Computed values

Crystal; Symmetry; Method; Result
Ca2ZrRuO6; P4/mmm; DFT-PBEsol; "unit cell volume 126.9 Å³; number of atoms in the cell 10; volume per atom 12.69 Å³"
trigonal Cl₂OsSc₂; P-3m1, trigonal; DFT-r2SCAN; "unit cell volume 102.8 Å³; number of atoms in the cell 5"
tetragonal CoGa₃; P4₂/mnm, tetragonal; DFT-r2SCAN; "unit cell volume 244.5 Å³; number of atoms in the cell 16; volume per atom 15.28 Å³"
B19 TiPd; Pmma; DFT (LDA); "unit cell volume 58.60 Å³; number of atoms in the cell 4"
tetragonal Cu₄Sn₂Sr; I4/mcm, tetragonal; DFT-PBEsol; "unit cell volume 505.7 Å³; number of atoms in the cell 28"
1T-HfSe₂; -; optB88-vdW; "unit cell volume 77.20 Å³; number of atoms in the cell 3; volume per atom 25.73 Å³"
tetragonal CNZr₂; I4₁/amd, tetragonal; DFT-PBEsol; "unit cell volume 196.3 Å³; number of formula units Z 4; volume per atom 12.27 Å³"
orthorhombic Ca₂CeH₈; Immm, orthorhombic; DFT-r2SCAN; unit cell volume (Z = 2) 224.0 Å³
hexagonal O₁₃Sr₅V₃; P6₃/m, hexagonal; DFT-r2SCAN; unit cell volume (Z = 2) 652.3 Å³
rhombohedral AlGa₅InP₇; R3m, rhombohedral; PET-OMat-S (machine-learned potential); unit cell volume (hexagonal axes, Z = 3) 908.2 Å³
hexagonal Hf₅Sn₃; P6₃/mcm, hexagonal; OFR2; unit cell volume (Z = 2) 342.6 Å³
Ge3N4; I-43d; DFT-PBEsol; unit cell volume (Z = 4) 316.1 Å³